Within r2SCAN, LuMoO4 (P2/c) is found to have a unit-cell volume of 139.9 Å³ and a number of formula units Z of 2.
Within PBEsol, Ni2AuZn (P4/mmm) is found to have a unit-cell volume of 50.58 Å³, a number of atoms in the cell of 4 and a volume per atom of 12.64 Å³.
YScGa2N4 (C2/m) was studied in r2SCAN, where its unit-cell volume (Z = 2) equals 184.1 Å³.
Within r2SCAN, RbLi2ScF6 (R3m) is found to have a unit-cell volume (hexagonal axes, Z = 3) of 437.4 Å³.
Within PBEsol, Pb2SnTaO6 (P4/mmm) is found to have a unit-cell volume (Z = 1) of 136.3 Å³ and a volume per atom of 13.63 Å³.
Within r2SCAN, YCuS2 (Pnma) is found to have a unit-cell volume of 331.5 Å³ and a number of atoms in the cell of 16.
Within r2SCAN, Ba3CaNp2O9 (C2/m) is found to have a unit-cell volume (30 atoms) of 497.4 Å³.
Tl6Si2O7 (P-3) was studied in r2SCAN+rVV10, where its unit-cell volume (30 atoms) equals 623.4 Å³.
NaHZnP2O7 (P-1) was studied in PBE, where its unit-cell volume (Z = 2) equals 271.6 Å³.
InGa2P3 (Imm2) was studied in PBEsol, where its unit-cell volume equals 260.6 Å³ and its number of atoms in the cell equals 12.
K2ZrH6 (P-62m) was studied in PET-OMat-S+D3(BJ) (machine-learned potential), where its unit-cell volume equals 112.5 Å³ and its number of formula units Z equals 1.
Within r2SCAN+rVV10, Fr2US3 (C2/m) is found to have a unit-cell volume of 810.5 Å³ and a number of formula units Z of 4.
Nb3Si2 (P4/mbm) was studied in HSE06, where its unit-cell volume equals 157.0 Å³, its number of formula units Z equals 2 and its volume per atom equals 15.70 Å³.
BaAg2SiSe2S2 (Fmm2) was studied in AM05, where its unit-cell volume equals 771.6 Å³ and its number of formula units Z equals 4.
Within r2SCAN+rVV10, lithium aluminum diselenide (Pna21) is found to have a unit-cell volume of 367.4 Å³ and a number of atoms in the cell of 16.
CaPb2Cl6 (Immm) was studied in r2SCAN+rVV10, where its unit-cell volume (Z = 2) equals 484.9 Å³ and its volume per atom equals 26.94 Å³.
Within BLYP, NaSmP2S6 (P21/c) is found to have a unit-cell volume of 1000 Å³ and a number of atoms in the cell of 40.
Sb2CoNiO6 (P4mm) was studied in PBEsol, where its unit-cell volume equals 110.8 Å³, its number of atoms in the cell equals 10 and its volume per atom equals 11.08 Å³.
Within PBE, Co7Pd3 (P3m1) is found to have a unit-cell volume of 124.1 Å³, a number of formula units Z of 1 and a volume per atom of 12.41 Å³.
ScNi2P2 (P-3m1) was studied in r2SCAN, where its unit-cell volume equals 71.60 Å³, its number of formula units Z equals 1 and its volume per atom equals 14.32 Å³.
Within r2SCAN+rVV10, K3Au3P2 (R-3m) is found to have a unit-cell volume (hexagonal axes, Z = 3) of 622.8 Å³.
BaO4 (P2/m) was studied in LDA, where its unit-cell volume equals 71.13 Å³ and its number of formula units Z equals 1.
Nb2MnCoSb2 (R3m) was studied in SevenNet-0 (machine-learned potential), where its unit-cell volume (hexagonal axes, 18 atoms) equals 322.2 Å³ and its volume per atom equals 17.90 Å³.
Within r2SCAN, CmIrO4 (P21/c) is found to have a unit-cell volume (24 atoms) of 303.8 Å³.
Within PBEsol, CuCo4AlSe8 (F-43m) is found to have a unit-cell volume of 991.2 Å³ and a number of atoms in the cell of 56.
Within r2SCANh, LiFeO2 (P2/c) is found to have a unit-cell volume (8 atoms) of 71.22 Å³.
Within r2SCAN, Co8S9Cl60 (C2) is found to have a unit-cell volume of 3733 Å³, a number of atoms in the cell of 154 and a volume per atom of 24.24 Å³.
Within r2SCAN, V6AlGa (Amm2) is found to have a unit-cell volume of 217.5 Å³, a number of formula units Z of 2 and a volume per atom of 13.60 Å³.
LuAg2 (I4/mmm) was studied in optB88-vdW, where its unit-cell volume equals 123.9 Å³ and its number of atoms in the cell equals 6.
Sc3Sb2Bi (P63/mmc) was studied in MACE-MPA-0 (machine-learned potential), where its unit-cell volume (12 atoms) equals 314.6 Å³ and its volume per atom equals 26.21 Å³.
Eu2BN2I (C2/m) was studied in r2SCAN, where its unit-cell volume equals 284.5 Å³, its number of formula units Z equals 2 and its volume per atom equals 23.71 Å³.
AgInCl3Br (P1) was studied in LDA, where its unit-cell volume equals 162.4 Å³, its number of atoms in the cell equals 6 and its volume per atom equals 27.07 Å³.